Simulation summary

Be$_{2}$MgO$_{6}$Te (space group C2/c) was studied in r²SCAN shifted to the HSE06 gap, where its refractive index at 589 nm for light polarized at 30° to a equals 1.75, its n$_{b}$(589 nm) equals 1.78 and its 589 nm refractive index for polarization 54° off the c-axis equals 1.81.